Computed values

EV93 gives Rb2Cs2HFBr2 in #10 (remark: doubtful) a hole conductivity effective mass (directional harmonic mean) of 2.753 m_0.

DFT-r2SCAN gives AlGaAu2La in #129 an ε2^inter(0.5 eV) of 57, an ε2^inter(0.75 eV) of 31, an ε2^inter(1 eV) of 25, an ε2^inter(1.25 eV) of 21, an ε2^inter(1.5 eV) of 17 and an ε2^inter(2 eV) of 14.

DFT-r2SCAN predicts that NpScYO6 in #163 has a theoretical Eg of 2.14 eV.

r2SCAN+rVV10 gives ScTe3 in #11 (remark: doubtful) an average DOS within approximately ±0.4 eV of the Fermi level of 0.241 states/eV per atom.

r2SCAN shifted to the HSE06 gap gives CaK3HP2O8 in #12 a long-wavelength refractive index of 1.57, a clamped-ion dielectric permittivity ε(∞) of 2.47, a refractive index at a wavelength of 589 nm of 1.58, a double refraction at long wavelengths of 0.025, a birefringence Δn at 589 nm of 0.026 and an Abbe number (νd) of 78. In experiments on CaK3HP2O8 (phase not stated), the refractive index is 1.55 (at 589 nm, middle principal value).

WC predicts that PdNi2Al in P4/mmm has a magnetization M of 0.11 μB/atom.

r2SCAN+rVV10 gives amorphous Sb48Ge12Te40 (remark: a learned potential made the glass; this method failed its lab check; its conductivities tend to be low) a 100 K thermal conductivity by the Allen-Feldman (AF) method of 0.142 W/(m K), a 150 K thermal conductivity by the Allen-Feldman (AF) method of 0.148 W/(m K), a 200 K thermal conductivity by the Allen-Feldman (AF) method of 0.150 W/(m K), a 250 K thermal conductivity by the Allen-Feldman (AF) method of 0.151 W/(m K), a 400 K thermal conductivity by the Allen-Feldman (AF) method of 0.152 W/(m K) and a 500 K thermal conductivity by the Allen-Feldman (AF) method of 0.152 W/(m K).

DFT-PBEsol predicts that NbTi3CN3 in #123 (remark: without LO-TO splitting) has a highest-frequency Γ mode without LO–TO splitting of 666 cm⁻¹.

r2SCAN+rVV10 gives a-Si0.78La0.22O1.47N0.28 (remark: a learned potential made the glass; this method failed its lab check; its conductivities tend to be low) a 600 K thermal conductivity by the Allen-Feldman (AF) method of 0.892 W/(m K).

DFT-r2SCAN gives AuIr2Nb2 in #127 an ε1 at 633 nm of 8.1 and an imaginary dielectric function ε2(633 nm) of 23.

DFT-HSE06 predicts that PbSH2 in Cm has a theoretical Eg of 2.33 eV.

DFT-HSE06 predicts that SnSrTeO6 in #149 has a theoretical Eg of 4.69 eV.

DFT-HSE06 gives ScPtIn2 in I4/mmm (remark: doubtful) an average DOS within approximately ±0.2 eV of the Fermi level of 0.409 states/eV per atom.

DFT-r2SCAN predicts that IrCo5 in #12 has a bulk modulus K of 218 GPa.

DFT-r2SCAN gives Hg in #229 an ε2^inter(0.5 eV) of 0.00, an ε2^inter(0.75 eV) of 0.00, an ε2^inter(1 eV) of 0.00, an ε2^inter(1.25 eV) of 0.11, an ε2^inter(1.5 eV) of 9.7 and an ε2^inter(2 eV) of 28.

r2SCAN+U gives NpPbRbCl6 in #163 a zz component of the Rb electric-field-gradient tensor in its principal axis system of 0.26 ×10²¹ V/m², a Rb quadrupolar asymmetry parameter ηQ of 0.00, a modulus of the rubidium nuclear quadrupole coupling e²Qq/h of 0.850 MHz, a highest-frequency Rb NQR line of 0.425 MHz, a zz component of the Pb electric-field-gradient tensor in its principal axis system of 2.92 ×10²¹ V/m² and a Pb quadrupolar asymmetry parameter ηQ of 0.00.